Simulation summary

At the r²SCAN level, Na$_2$AuAs (Cmcm, no. 63) shows an average longitudinal optical (LO) phonon energy of 19 meV.

At the r²SCAN level, Ca2Ti2O5Se2 (C2/m) shows an average longitudinal optical (LO) phonon energy of 61 meV.

According to r²SCAN, Bi$_3$SbO$_7$ (P$\bar{1}$, no. 2) has an average longitudinal optical (LO) phonon energy of 49 meV.

According to r2SCAN+rVV10 and r2SCAN, NaBaP (P$\bar{6}$2m, no. 189) has an average longitudinal optical (LO) phonon energy of 31 meV.

According to r²SCAN, Ba3O2S (P-3m1) has an average longitudinal optical (LO) phonon energy of 41 meV.

According to r2SCAN+rVV10 and r2SCAN, Ag$_2$CdSiTe$_2$Se$_2$ (Fmm2, no. 42) has an average longitudinal optical (LO) phonon energy of 20 meV.

According to r2SCAN+rVV10 and r2SCAN, ZrSe3 (P21/m) has an average longitudinal optical (LO) phonon energy of 27 meV.

According to r2SCAN+rVV10 and r2SCAN, defect chalcopyrite CdIn2Te4 (I-4) has an average longitudinal optical (LO) phonon energy of 19 meV.

According to r²SCAN, BaPr$_2$Ti$_3$O$_{10}$ (Cmcm, no. 63) has an average longitudinal optical (LO) phonon energy of 59 meV.

At the r²SCAN level, Zn2BeO3 (Imm2) shows an average longitudinal optical (LO) phonon energy of 81 meV.

According to r²SCAN, Y5AgS8 (I-4) has an average longitudinal optical (LO) phonon energy of 34 meV.

According to r²SCAN, ZnBe3Se4 (P-43m) has an average longitudinal optical (LO) phonon energy of 54 meV.